Simulation summary

Pd$_6$Pt$_2$W (C2/m); r2SCAN meta-GGA; W 5d electron count per atom (filled states): 4.6; mean energy of the filled tungsten 5d states measured from the Fermi level: -3.72 eV; Pd 4d electron count per atom (filled states): 9.2; mean energy of the filled palladium 4d states measured from the Fermi level: -2.96 eV; Pt 5d electron count per atom (filled states): 8.9; mean energy of the filled platinum 5d states measured from the Fermi level: -3.50 eV
CaCdH$_6$Ru (Cm); DFT (PBEsol) (remark: without LO-TO splitting); highest optical phonon frequency at Γ: 1886 cm⁻¹
C$_{16}$H$_8$F$_4$I$_2$N$_2$S (C2/c); r2SCAN+rVV10; main component V$_{zz}$ of the EFG tensor at N: -8.44 ×10²¹ V/m²; asymmetry parameter of the electric field gradient at N: 0.25; N NQCC (absolute value): 4.17 MHz; highest N NQR frequency: 3.39 MHz; main component V$_{zz}$ of the EFG tensor at S: -22.0 ×10²¹ V/m²; asymmetry parameter of the electric field gradient at S: 0.85
Hf$_5$Ru$_3$ (P4/mmm); TPSS (remark: doubtful: it includes the strain energy of another functional's geometry); ΔH$_f$: -0.58 eV/atom
La$_2$O$_5$Se$_2$Zr$_2$ (I4/mmm), hole-type charge carriers; HSE06 + SOC; maximum power factor divided by relaxation time at room temperature: 4.3 ×10¹⁰ W/(m K² s); maximum power factor divided by relaxation time at 600 K: 7.8 ×10¹⁰ W/(m K² s); maximum power factor divided by relaxation time at 900 K: 13 ×10¹⁰ W/(m K² s)
Li$_3$NaO$_{12}$Pa$_4$ (Im$\bar{3}$); r2SCAN shifted to the HSE06 gap; photon energy hν at the 10 per micron onset of direct absorption: 5.75 eV; direct-transition absorption coefficient α(589 nm): 0.00 per μm; ideal PCE at 0.5 μm absorber thickness (direct transitions only): 0.0 %
NaHg2O2I (P6222); r2SCAN meta-GGA; maximum e$_{31}$,f of a clamped film: 0.08 C m⁻²; maximum energy harvesting figure of merit: 0.06 GPa
As$_3$GeSi$_2$ (C2/m); HSE06 hybrid DFT; calculated band gap E$_g$: 1.25 eV
CaAcMg2 (Fm-3m); r2SCAN meta-GGA; unscreened plasma frequency: 3.85 eV; Fermi velocity v$_F$ (rms): 4.40 ×10⁵ m/s; ρλ: 15.5 ×10⁻¹⁶ Ω m²
AgGa$_3$Mg (P2$_1$/m); r2SCAN meta-GGA; ΔH$_f$: -0.05 eV/atom
Sr$_5$Zn$_3$ (P4/mmm); r2SCAN meta-GGA; ΔH$_f$: -0.14 eV/atom
ClHg$_2$P$_3$ (C2/c); r2SCAN meta-GGA; bulk modulus divided by modulus of rigidity: 2.12; longitudinal acoustic velocity: 3.74 km/s; transverse sound velocity: 2.01 km/s; Debye sound velocity v$_D$: 2.25 km/s; Debye characteristic temperature: 238 K; amorphous limit of the lattice thermal conductivity: 0.55 W/m-K
Cu$_2$In$_3$Y (P6/mmm); r2SCAN meta-GGA; CIE L*: 83; CIELAB a* (+ red, − green): 1; yellowness (b*): 3; C* (CIELAB color): 4
Ca$_2$GaRh (R3m); r2SCAN+rVV10; shear modulus μ: 10.2 GPa; E: 27.8 GPa; Poisson coefficient: 0.36; density: 3.74 g/cm³; K: 27.5 GPa; universal anisotropy index A^U: 2.1
AlInN$_2$ (I$\bar{4}$2d), $\mathrm{V_{N}}$; DD-RSH-CAM (remark: further charges may be stable); triple donor level (3+/2+) above E$_v$: 0.74 eV; triple donor level (3+/2+) below E$_c$: 2.16 eV; double donor level (2+/+) above E$_v$: 0.87 eV; double donor level (2+/+) below E$_c$: 2.03 eV; donor level (+/0) above E$_v$: 2.88 eV; donor level (+/0) below E$_c$: 0.03 eV
MoNbPdTi (P4mm); r2SCAN meta-GGA; main component V$_{zz}$ of the EFG tensor at Ti: 0.90 ×10²¹ V/m²; asymmetry parameter of the electric field gradient at Ti: 0.00; Ti NQCC (absolute value): 5.36 MHz; highest Ti NQR frequency: 1.15 MHz; main component V$_{zz}$ of the EFG tensor at Nb: 3.94 ×10²¹ V/m²; asymmetry parameter of the electric field gradient at Nb: 0.00
AsNaSr (P$\bar{6}$2m), at 600 kelvin; r2SCAN+rVV10; phononic part of the thermal conductivity: 1.4 W/m-K; lattice thermal conductivity κ$_l$ in the absence of isotopic disorder: 1.4 W/m-K; lattice thermal conductivity at a grain size of 100 nm: 1.2 W/m-K; phonon thermal diffusivity: 0.90 mm²/s; C$_V$: 1.54 MJ/(m³ K); C$_v$-weighted anharmonic phonon linewidth as % of frequency: 3.0
filled beta-manganese Co$_2$Mo$_3$N; r2SCAN meta-GGA; total magnetic moment per atom: 0.50 μB per atom
Cu$_2$O$_4$Zn (I4$_1$/amd); GW (G₀W₀@r2SCAN); calculated direct gap E$_g$^dir: 1.90 eV; Z factor at the valence band edge: 0.65; quasiparticle renormalization factor Z at the CBM: 0.67; calculated band gap including spin-orbit coupling: 1.74 eV; calculated direct band gap with SOC: 1.90 eV
In$_2$MoO$_{10}$Te$_2$ (P2$_1$/c), $\mathrm{Te_{In}}$, on the 4e position, fractional coordinates 0.18, 0.74, 0.13; HSE06 hybrid DFT; transition level (3+/+) above E$_v$: 1.38 eV; transition level (3+/+) below E$_c$: 2.54 eV
Rb2KCdF5 (Immm); r2SCAN shifted to the HSE06 gap; photon energy hν at the 1 per micron onset of direct absorption: 7.00 eV; calculated absorption onset relative to the band gap: 0.98 eV; photon energy hν at the 10 per micron onset of direct absorption: 7.66 eV; direct-transition absorption coefficient α(589 nm): 0.00 per μm; ideal PCE at 0.5 μm absorber thickness (direct transitions only): 0.0 %
monoclinic GeP (C2/m), at 600 K; r2SCAN+rVV10; cubic force at classical thermal amplitudes (% of harmonic): 20; percentage contribution of four-phonon processes to the scattering of heat-carrying phonons: 14; wave-like tunneling share of κ$_L$ in percent: 1
Sn3Al on amorphous ZrO2; r2SCAN meta-GGA (remark: a learned potential made the glass); electrode work function (WF) after interface cleavage: 4.163 eV; unrelaxed W$_{ad}$: 1.166 J/m2
Ir$_4$SSb$_4$Se$_3$ (R3); optB88-vdW; calculated band gap E$_g$: 1.33 eV
RuAl(110)/Y-terminated aluminium diboride-structured YB$_2$(0001) interface; r2SCAN+rVV10; reversible work per unit area to separate the interface into two free surfaces: 3.55 J/m2; interfacial work of adhesion (bounded above by 2γ of the metal): 3.55 J/m2; wetting angle: 72 degrees; interface spacing: 2.63 Å
tetragonal SrTiO3 (I4/mcm), N on O's site, site 4a at 0 0 0.25, in the growth that favours it most; r2SCAN with HSE06 band edges (remark: By its imaginary polar vibration the perfect crystal would distort at 0 K, and these numbers are for the undistorted form); formation energy at the VBM for charge state +3: -1.97 eV; formation energy at the VBM for charge state +2: -0.85 eV; formation energy at the VBM for charge state 0: 2.14 eV; formation energy at the VBM for charge state -1: 3.54 eV
AlMgPd$_5$ (P4/mmm); r2SCAN meta-GGA; unscreened plasma frequency: 5.23 eV; Fermi velocity v$_F$ (rms): 6.36 ×10⁵ m/s; ρλ: 12.8 ×10⁻¹⁶ Ω m²; ħω_p,min: 5.17 eV; largest principal value of ω$_p$: 5.25 eV; resistivity scaling figure of merit ρλ for the best axis: 12.7 ×10⁻¹⁶ Ω m²
Cu3PS4 (Pmn21); r2SCAN meta-GGA; softest optical mode frequency at q = 0 (negative if unstable): 67.97 cm⁻¹; direction-averaged optical dielectric constant: 8.653; zero-frequency electronic refractive index (directional average): 2.942
Hf3ZrS2Se6 (P3m1); SOGGA11; average electron effective mass: 0.62 mₑ
CoSc$_4$Zr (C2/m); r2SCAN meta-GGA; elastic constant C$_{11}$: 115 GPa; elastic constant C$_{12}$: 38.7 GPa; elastic constant C$_{13}$: 31.4 GPa; elastic constant C$_{22}$: 141 GPa; elastic constant C$_{23}$: 45.2 GPa; elastic constant C$_{33}$: 112 GPa
Al$_3$Ca$_2$Ru (R$\bar{3}$m); r2SCAN meta-GGA; Ru atomic magnetic moment μ(Ru): 0.42 Bohr magnetons
FeO$_9$ReSr$_3$V (P$\bar{3}$m1); r2SCAN meta-GGA; volume: 11.9 Å³ per atom